Tl$_{3}$CrPu$_{2}$Se$_{6}$ (space group C2/m, monoclinic) was studied in r2SCAN+rVV10, where its magnetisation equals 0.46 T.
ordered PtIn$_{0.5}$Al$_{0.5}$ (space group Pmmm, orthorhombic) was studied in r2SCAN, where its quadrupole coupling size (Al) equals 2.51 MHz and its highest NQR line (Al) equals 0.731 MHz.
Within r2SCAN, LuTi$_{2}$Ga$_{4}$ (space group I4/mmm, tetragonal) is found to have a lowest optical phonon at the zone centre (negative if imaginary) of 79.86 cm⁻¹.
Ba2MgF6 (space group P-3m1) was studied in r2SCAN, where its bulk over shear modulus equals 2.01, its longitudinal sound speed equals 4.97 km/s, its transverse sound speed equals 2.72 km/s, its mean sound speed equals 3.03 km/s, its Debye temperature equals 372 K and its minimum lattice thermal conductivity equals 0.98 W/(m K).
RhPO$_{4}$ (space group Pnma, orthorhombic) was studied in r2SCAN, where its density equals 5.16 g/cm³, its energy above competing phases equals 39 meV/atom and its cohesive energy equals 5.05 eV/atom.
chalcopyrite CuBSe$_{2}$ (under uniaxial strain of -3% in the [110] direction) was studied in PET-MAD-S 1.6 (machine-learned potential), where its volume equals 16.7 Å³/atom.
U$_{2}$NiSb$_{4}$ (space group P-4m2, tetragonal) was studied in r2SCAN+rVV10, where its states at Fermi level with spin-orbit coupling equals 0.51 per eV per atom.
Sc$_{2}$InSe$_{4}$ (space group Cmcm, orthorhombic) was studied in isotropic Eliashberg theory in r2SCAN, where its superconducting temperature by isotropic Eliashberg theory in r2SCAN, with any correction for spin-orbit coupling equals 0.0 K.
Within HSE06+SOC, holes in MgCdTe2 (space group I-42d) is found to have a Seebeck coefficient at 600 K (doping 1e+18 per cm³) of 601 μV/K, a Seebeck coefficient at 600 K (doping 1e+19 per cm³) of 403 μV/K, a Seebeck coefficient at 600 K (doping 1e+20 per cm³) of 214 μV/K and a Seebeck coefficient at 600 K (doping 1e+21 per cm³) of 78 μV/K.
A Co dopant on an In site in ZnIn$_{2}$SnO$_{6}$ (space group R3, rhombohedral) was studied in the study of a defect (r2SCAN, against HSE06's band edges), where its defect's formation energy in mid-gap, under the growth that favours it equals 0.99 eV.
Within r2SCAN, CaMg$_{2}$MnS$_{4}$ (space group I4/mmm, tetragonal) is found to have a net moment of 0.00 μB/atom.
Within HSE06, Sr2Cu3O5 (space group Immm) is found to have a calculated band gap of 2.43 eV.
Sr$_{3}$Pd$_{2}$Zn$_{4}$ (space group C2/m, monoclinic) was studied in r2SCAN, where its shear modulus equals 17.6 GPa, its Young's modulus equals 46.8 GPa, its Poisson ratio equals 0.33, its density equals 5.58 g/cm³, its hydrostatic bulk modulus equals 44.3 GPa and its universal anisotropy index equals 0.26.
Within rVV10, Pd$_{2}$Sn$_{2}$SeS$_{5}$ (space group Cm, monoclinic) is found to have a volume of 24.6 Å³/atom.
Cu3PS4 (space group Pmn21) was studied in r2SCAN, where its gap slope with pressure equals 20.9 meV/GPa, its calculated gap slope with log volume equals -1.83 eV, its calculated least direct gap slope with log volume equals -4.21 eV and its hydrostatic bulk modulus equals 87.6 GPa.
Within B3PW91, a neutral vacancy on the As sublattice in ordered AlP$_{0.75}$As$_{0.25}$ (space group Amm2, orthorhombic) (cell size N$_{atoms}$ = 32) (remark: doubtful) is found to have a calculated gap between filled and empty levels of 0.000 eV, a net spin moment of the cell of 0.500 μB and a largest spin moment on one atom of 0.045 μB.
beta-zinc tetraborate was studied in r2SCAN, where its mean Bader charge (Zn) equals 1.44 e, its mean Bader charge (B) equals 2.44 e and its mean Bader charge (O) equals -1.60 e.
Within r2SCAN, Ag$_{2}$Ga$_{2}$Se$_{3}$S (space group C2, monoclinic) is found to have a lattice thermal conductivity in its best direction at 300 K by the Boltzmann equation in r2SCAN of 0.56 W/(m K).
Within PET-OMat-S (machine-learned potential), IrNiSn4 (space group P4/mmm) is found to have an elastic constant C44 of 30.79 GPa, a Poisson's ratio (Hill average) of 0.331, a longitudinal speed of sound in a polycrystal of 3.804 km/s, a transverse speed of sound in a polycrystal of 1.913 km/s and an elastic Debye temperature of 229.9 K.
Within r2SCAN, K$_{3}$TcO$_{2}$(CN)$_{4}$ (space group P-1, triclinic) is found to have a bulk over shear modulus of 2.61, a longitudinal sound speed of 3.82 km/s, a transverse sound speed of 1.92 km/s, a mean sound speed of 2.16 km/s, a Debye temperature of 240 K and a minimum lattice thermal conductivity of 0.60 W/(m K).
Within HSE06, CsBe2UF8 (space group R32) is found to have a calculated least direct gap of 3.50 eV.
Within r2SCAN, K$_{3}$BiO$_{4}$ (space group P-1, triclinic) is found to have an elastic constant (C45) of 5.3 GPa, an elastic constant (C46) of 2.6 GPa and an elastic constant (C56) of 1.4 GPa.
Within SevenNet-0 (machine-learned potential), NbV$_{2}$Ge$_{6}$ (space group C222, orthorhombic) (-0.75% (010) biaxial strain) is found to have a volume of 15.5 Å³/atom.
ordered AuSb$_{0.5}$As$_{0.5}$ (space group R-3m, rhombohedral) was studied in HSE06, where its calculated band gap equals 0.00 eV.